Compound; Space group; Method; Result
Ba2VBr6; P21/c, monoclinic; r2SCAN+U+rVV10; "electron mass (along b) 5.0 m_e; electron mass (along a) 31 m_e"
CsMnI2Cl; P4/mmm, tetragonal; r2SCAN+U+rVV10; "electron mass (in the ab plane) 0.27 m_e; electron mass (along c) 0.39 m_e"
Mg30ZnFeO32; P4/mmm, tetragonal; r2SCAN+U; "electron mass (in the ab plane) 14 m_e; electron mass (along c) 12 m_e"
LuBiO4; I41/a, tetragonal; DFT-r2SCAN; "electron mass (in the ab plane) 0.32 m_e; electron mass (along c) 0.35 m_e"